Computed values

formula & symmetry & method & result \\
\hline
Sc3SiC & P4/mbm & r2SCAN & mean Bader charge (Sc) 1.55 e; mean Bader charge (Si) -2.29 e; mean Bader charge (C) -2.35 e \\
hexagonal Ag1 C2 Ga1 V4 & P$\bar{6}$m2, hexagonal & r2SCAN & mean Bader charge (V) 1.22 e; mean Bader charge (Ag) -0.60 e; mean Bader charge (Ga) -0.65 e; mean Bader charge (C) -1.82 e \\
monoclinic Au1 Ca2 Cu1 & P2$_1$/m, monoclinic & r2SCAN & mean Bader charge (Ca) 1.35 e; mean Bader charge (Cu) -1.01 e; mean Bader charge (Au) -1.70 e \\
CoPdSb & P4/nmm & r2SCAN & mean Bader charge (Co) -0.05 e; mean Bader charge (Pd) -0.25 e; mean Bader charge (Sb) 0.30 e \\
Hf3Au4Al2 & C2/m & r2SCAN & mean Bader charge (Hf) 1.49 e; mean Bader charge (Au) -1.85 e; mean Bader charge (Al) 1.46 e \\
wurtzite-derived orthorhombic zinc tin nitride & Pna2$_1$, orthorhombic & r2SCAN & mean Bader charge (Zn) 1.12 e; mean Bader charge (Sn) 2.01 e; mean Bader charge (N) -1.57 e \\
Pd3CuAg2 & Cmmm & r2SCAN & mean Bader charge (Pd) -0.17 e; mean Bader charge (Cu) 0.27 e; mean Bader charge (Ag) 0.12 e \\
orthorhombic Au5 Ca2 Cu5 & Pmmm, orthorhombic & r2SCAN & mean Bader charge (Ca) 1.47 e; mean Bader charge (Cu) 0.07 e; mean Bader charge (Au) -0.66 e \\